Calculated properties

r2SCAN run on YPtSn3 in I4mm finished: electrons per atom (filled shells, Y 4d) = 2.0, band centre from the Fermi level (filled shells, Y 4d) = -2.67 eV, electrons per atom (filled shells, Pt 5d) = 9.0, band centre from the Fermi level (filled shells, Pt 5d) = -4.31 eV, electrons per atom (filled shells, Sn 5s) = 1.5, band centre from the Fermi level (filled shells, Sn 5s) = -7.79 eV
r2SCAN run on Ti4GeSbN2 in P-6m2 finished: electrons per atom (filled shells, Ti 3d) = 2.8, band centre from the Fermi level (filled shells, Ti 3d) = -2.64 eV, electrons per atom (filled shells, Ge 4s) = 1.5, band centre from the Fermi level (filled shells, Ge 4s) = -8.78 eV, electrons per atom (filled shells, Ge 4p) = 2.9, band centre from the Fermi level (filled shells, Ge 4p) = -3.10 eV
r2SCAN+rVV10 run on CsRbZn2As2 in P-3m1 finished: electrons per atom (filled shells, Cs 5p) = 6.0, band centre from the valence band top (filled shells, Cs 5p) = -9.64 eV, electrons per atom (filled shells, Rb 4p) = 6.0, band centre from the valence band top (filled shells, Rb 4p) = -11.93 eV, electrons per atom (filled shells, Zn 3d) = 10, band centre from the valence band top (filled shells, Zn 3d) = -7.09 eV
r2SCAN run on Co4Pt in Imma finished: electrons per atom (filled shells, Co 3d) = 7.7, band centre from the Fermi level (filled shells, Co 3d) = -2.93 eV, electrons per atom (filled shells, Pt 5d) = 9.1, band centre from the Fermi level (filled shells, Pt 5d) = -4.06 eV
r2SCAN+rVV10 run on K5NaO2Se in P4/mmm finished: electrons per atom (filled shells, K 3p) = 6.0, band centre from the valence band top (filled shells, K 3p) = -13.40 eV, electrons per atom (filled shells, O 2p) = 5.4, band centre from the valence band top (filled shells, O 2p) = -0.38 eV, electrons per atom (filled shells, Se 4p) = 5.3, band centre from the valence band top (filled shells, Se 4p) = -0.98 eV
r2SCAN+U run on Ba3TiMo2O9 in C2 finished: electrons per atom (filled shells, O 2p) = 5.1, band centre from the valence band top (filled shells, O 2p) = -3.71 eV
r2SCAN run on RbBa2ReO6 in P2_1/c finished: electrons per atom (filled shells, O 2p) = 5.1, band centre from the valence band top (filled shells, O 2p) = -1.88 eV
r2SCAN run on ScCo4In in P6_3mc finished: electrons per atom (filled shells, Sc 3d) = 2.0, band centre from the Fermi level (filled shells, Sc 3d) = -2.31 eV, electrons per atom (filled shells, Co 3d) = 7.8, band centre from the Fermi level (filled shells, Co 3d) = -2.77 eV, electrons per atom (filled shells, In 5s) = 1.2, band centre from the Fermi level (filled shells, In 5s) = -6.85 eV
r2SCAN+U+rVV10 run on C3H7CoNO7 in P212121 finished: electrons per atom (filled shells, N 2p) = 3.6, band centre from the valence band top (filled shells, N 2p) = -8.28 eV, electrons per atom (filled shells, H 1s) = 0.6, band centre from the valence band top (filled shells, H 1s) = -6.86 eV, electrons per atom (filled shells, Co 3d) = 7.2, band centre from the valence band top (filled shells, Co 3d) = -2.03 eV
r2SCAN+rVV10 run on Cs2NaLuAt6 in Fm-3m finished: electrons per atom (filled shells, Cs 5p) = 6.0, band centre from the valence band top (filled shells, Cs 5p) = -8.00 eV, electrons per atom (filled shells, Lu 5d) = 1.9, band centre from the valence band top (filled shells, Lu 5d) = -2.62 eV, electrons per atom (filled shells, Lu 4f) = 14, band centre from the valence band top (filled shells, Lu 4f) = -4.76 eV
r2SCAN run on La5Ir2In2 in Cmce finished: electrons per atom (filled shells, La 5d) = 2.1, band centre from the Fermi level (filled shells, La 5d) = -1.99 eV, electrons per atom (filled shells, La 4f) = 0.2, band centre from the Fermi level (filled shells, La 4f) = -1.70 eV, electrons per atom (filled shells, Ir 5d) = 8.0, band centre from the Fermi level (filled shells, Ir 5d) = -2.59 eV
r2SCAN run on Bi3Pt3O11 in Pn-3 finished: electrons per atom (filled shells, O 2p) = 4.9, band centre from the Fermi level (filled shells, O 2p) = -4.13 eV
r2SCAN run on La2Rh4Ga3Sn in P-4m2 finished: electrons per atom (filled shells, Ga 4s) = 1.2, band centre from the Fermi level (filled shells, Ga 4s) = -6.76 eV, electrons per atom (filled shells, Ga 4p) = 2.0, band centre from the Fermi level (filled shells, Ga 4p) = -2.82 eV, electrons per atom (filled shells, Sn 5s) = 1.3, band centre from the Fermi level (filled shells, Sn 5s) = -7.95 eV
r2SCAN+rVV10 run on TlAgI2 in I4/mcm finished: electrons per atom (filled shells, Tl 6s) = 1.9, band centre from the valence band top (filled shells, Tl 6s) = -4.42 eV, electrons per atom (filled shells, Tl 6p) = 1.0, electrons per atom (filled shells, Ag 4d) = 9.9, band centre from the valence band top (filled shells, Ag 4d) = -2.85 eV, electrons per atom (filled shells, I 5p) = 5.3
r2SCAN run on Rb4AgZn3F12 in Im-3m finished: electrons per atom (filled shells, F 2p) = 5.8, band centre from the Fermi level (filled shells, F 2p) = -3.21 eV
r2SCAN run on Sr3Ir4Zn2 in C2/m finished: electrons per atom (filled shells, Ir 5d) = 8.3, band centre from the Fermi level (filled shells, Ir 5d) = -2.94 eV, electrons per atom (filled shells, Zn 3d) = 10, band centre from the Fermi level (filled shells, Zn 3d) = -7.42 eV